First-principles data

Within r2SCAN+rVV10, Pm-3n W(110) on P-6m2 NbN(10-10) is found to have an ideal work of separation (W_sep) of 4.20 J m-2, a shortest nearest-neighbor distance across the interface of 1.94 Å and a contact potential Vc of -0.872 eV.
calcium gold antimonide (Ca₂AuSb) (Amm2) was studied in r2SCAN+rVV10, where its volume per atom equals 27.2 Å³ per atom.
Within r2SCAN meta-GGA, amorphous Ge31Sb23Te24Se22 (remark: a learned potential made the glass) is found to have an ε(0) of 25.088.
Within r2SCAN meta-GGA, Li on Zn's site next to a vacancy of Ga in InGaZnO4 (P2/m) (an ordered alloy) (remark: the host may rearrange around Li_Zn–v_Ga(+1); Li_Zn–v_Ga(0) can rearrange into a lower defect; Li_Zn–v_Ga can rearrange into a lower defect) is found to have an E(+/0) - E_VBM of 0.27 eV.
RbYGeS₄ (P2₁/m) was studied in r2SCAN+rVV10, where its formation energy relative to the convex hull equals 0.0 meV per atom, its cohesive energy per atom equals 4.55 eV/atom and its mass per unit volume equals 3.46 g/cc.
Within r2SCAN meta-GGA, Ti₃Au₄Zn₂ intermetallic (C2/m) is found to have a volume per atom of 16.3 Å³ per atom.
CuAlTe₂(110) [I4̄2d] covered by InP(110) [F4̄3m] was studied in r2SCAN+rVV10 with HSE06 band edges, where its valence-band offset (film minus the substrate) equals -0.41 eV and its conduction-band offset (film minus the substrate) equals -1.14 eV.
Within r2SCAN+rVV10, amorphous Si72Ca28 oxide (remark: a learned potential made the glass) is found to have an ion-clamped dielectric constant of 2.47 and a static permittivity εs of 6.41.
Within HSE06 hybrid DFT, C₄H₉Li₂MoNO₉ (C2/m) is found to have a computed smallest valence-to-conduction band separation at the same k-point of 5.19 eV and a bandgap calculated with spin–orbit coupling (SOC) of 5.18 eV.
strontium manganese tungsten oxide (Sr₂MnWO₆) (P2₁/c) was studied in r2SCAN+U, where its square root of the a-axis mean-square displacement of Sr at 298 K equals 0.088 Å, its Sr rms displacement from equilibrium along b, ⟨u_b²⟩^(1/2), at 298 K equals 0.093 Å, its u_rms,∥c(Sr, 298 K) equals 0.089 Å, its square root of the a-axis mean-square displacement of Mn at 298 K equals 0.074 Å, its Mn rms displacement from equilibrium along b, ⟨u_b²⟩^(1/2), at 298 K equals 0.074 Å and its u_rms,∥c(Mn, 298 K) equals 0.076 Å.
Within r2SCAN+rVV10, VTeSe (P3m1) is found to have a mass per unit volume of 6.10 g/cc, an energy above the lowest-energy combination of other phases of 100 meV per atom, a cohesive energy per atom of 4.03 eV/atom and a density of states at the Fermi level of 0.64 per eV per atom.
Hg2BeTe3 (Cc) was studied in r2SCAN+rVV10, where its mass per unit volume equals 7.35 g/cc, its energy above the lowest-energy combination of other phases equals 17 meV per atom and its cohesive energy per atom equals 2.39 eV/atom.